First-principles data

crystal & symmetry & method & remark & total magnetic moment per atom [μB/atom] \\
\hline
Na11Pd2Au7 & Cm & r²SCAN & - & 0.0 \\
Co2 K3 Ni4 Te6 & Immm & r²SCAN & the magnetic order is undecided & 0.0 \\
B1 Lu3 Sn1 & Pm-3m & r²SCAN & - & 0.0 \\
Pt1 Y4 Zn3 & Im-3m & r²SCAN & - & 0.0 \\
AgBaYTe3 & Cmcm & r²SCAN+rVV10 & - & 0.0 \\
eta-Hf3N2 & R-3m & r²SCAN & - & 0.0 \\
Al2 Co1 Fe1 & I4/mmm & r²SCAN & - & 0.0 \\
Li3Ni5FeO9 & C2/m & r²SCAN+U & the magnetic order is undecided & 0.5 \\